{"compound": "CdGa2As2", "space_group": "Cmmm", "method": "DFT (LDA)", "cell volume V (10 atoms) [Å³]": 195.0}
{"compound": "CsCaI3", "space_group": "R-3c", "method": "hybrid DFT (HSE06)", "cell volume V (hexagonal axes, Z = 6) [Å³]": 1410}
{"compound": "HfTa6Mo2", "space_group": "C2/m", "method": "DFT (r2SCAN)", "cell volume V [Å³]": 321.2, "number of atoms in the cell": 18}
{"compound": "Bi2InS4Cl", "space_group": "C2/m", "method": "vdW-DF3-opt1", "cell volume V [Å³]": 367.0, "number of atoms in the cell": 16}
{"compound": "c-elemental silicon", "method": "spline MEAM (force field)", "cell volume V [Å³]": 160.2, "number of atoms in the cell": 8, "volume per atom [Å³]": 20.02}
{"compound": "TiNbRu2", "space_group": "P4/mmm", "method": "DFT (PBE)", "cell volume V [Å³]": 60.93, "number of formula units Z": 1}
{"compound": "BiF3 (bismuth(III) fluoride)", "space_group": "Cmcm", "method": "optB88-vdW", "cell volume V (16 atoms) [Å³]": 219.7}
{"compound": "MnNiAl2", "space_group": "P4/mmm", "method": "DFT (r2SCAN)", "cell volume V (Z = 2) [Å³]": 102.3}
{"compound": "otavite (cadmium(II) carbonate)", "method": "PET-MAD-S 1.6+D3(BJ) (machine-learned potential)", "cell volume V (hexagonal axes) [Å³]": 341.7, "number of formula units Z": 6}
{"compound": "bastnaesite cerium(III) carbonate fluoride", "method": "r2SCAN+U", "cell volume V [Å³]": 428.8, "number of atoms in the cell": 36}
{"compound": "BaCaIr3Rh", "space_group": "R-3m", "method": "DFT (PBEsol)", "cell volume V (hexagonal axes) [Å³]": 669.4, "number of atoms in the cell": 36, "volume per atom [Å³]": 18.60}
{"compound": "Ti3Cu3SiGe2", "space_group": "P-62m", "method": "DFT (PBEsol)", "cell volume V (9 atoms) [Å³]": 124.5}
{"compound": "Pb2Th5O11F2", "space_group": "Imm2", "method": "DFT (r2SCAN)", "cell volume V [Å³]": 650.0, "number of atoms in the cell": 40}
{"compound": "Pb2TiHfO6", "space_group": "P4/mmm", "method": "WC", "cell volume V (10 atoms) [Å³]": 130.9}
{"compound": "CuPt-ordered AlGaAs2", "space_group": "R3m", "method": "GFN1-xTB (tight binding)", "cell volume V (hexagonal axes) [Å³]": 273.8, "number of formula units Z": 3, "volume per atom [Å³]": 22.82}
{"compound": "rhombohedral Sb", "space_group": "R-3m", "method": "vdW-DF-C09", "cell volume V (hexagonal axes, 6 atoms) [Å³]": 183.2}
{"compound": "zinc-blende indium monophosphide", "method": "SCAN", "cell volume V (Z = 4) [Å³]": 203.9}
{"compound": "MnFeHfGa2", "space_group": "I-4m2", "method": "DFT (PBEsol)", "cell volume V [Å³]": 147.2, "number of atoms in the cell": 10}
{"compound": "BaSrW2O8", "space_group": "I-4", "method": "hybrid DFT (HSE06)", "cell volume V [Å³]": 382.8, "number of formula units Z": 2, "volume per atom [Å³]": 15.95}
{"compound": "NdFeGe2O7", "space_group": "P21/c", "method": "r2SCAN+U", "cell volume V [Å³]": 555.7, "number of formula units Z": 4, "volume per atom [Å³]": 12.63}
{"compound": "TiTaMoCo", "space_group": "Imm2", "method": "DFT (r2SCAN)", "cell volume V (8 atoms) [Å³]": 122.6}
{"compound": "HfAgZn", "space_group": "P-6m2", "method": "PET-MAD-S 1.6 (machine-learned potential)", "cell volume V [Å³]": 52.19, "number of atoms in the cell": 3}
{"compound": "Na2HfTe3O12", "space_group": "R-3m", "method": "DFT (r2SCAN)", "cell volume V (hexagonal axes) [Å³]": 817.0, "number of formula units Z": 3}
{"compound": "Mo2IrCu2Pt3", "space_group": "Pmm2", "method": "hybrid DFT (HSE06)", "cell volume V (8 atoms) [Å³]": 114.1}
{"compound": "Os2AuZn4Ga", "space_group": "R-3m", "method": "DFT (PBE)", "cell volume V (hexagonal axes) [Å³]": 351.4, "number of formula units Z": 3}
{"compound": "LaTlOSe2", "space_group": "Aem2", "method": "SevenNet-0+D3(BJ) (machine-learned potential)", "cell volume V [Å³]": 467.2, "number of atoms in the cell": 20, "volume per atom [Å³]": 23.36}
{"compound": "W2TaAl3", "space_group": "Cmmm", "method": "hybrid DFT (HSE06)", "cell volume V [Å³]": 187.1, "number of formula units Z": 2}
{"compound": "MgRh2", "space_group": "Pnma", "method": "r2SCAN+rVV10", "cell volume V (Z = 4) [Å³]": 173.2}
{"compound": "FeNiGe2P6", "space_group": "C2", "method": "DFT (r2SCAN)", "cell volume V (Z = 2) [Å³]": 313.6, "volume per atom [Å³]": 15.68}
{"compound": "Pb3STe2", "space_group": "P-3m1", "method": "HISS", "cell volume V [Å³]": 188.5, "number of formula units Z": 1, "volume per atom [Å³]": 31.42}
{"compound": "Na2V3Cl8", "space_group": "R-3m", "method": "SevenNet-0 (machine-learned potential)", "remark": "not the ground state", "cell volume V (hexagonal axes) [Å³]": 940.8, "number of formula units Z": 3}
{"compound": "GeSc2Se2Te2", "space_group": "P1", "method": "PET-OMat-S (machine-learned potential)", "cell volume V [Å³]": 378.9, "number of formula units Z": 2}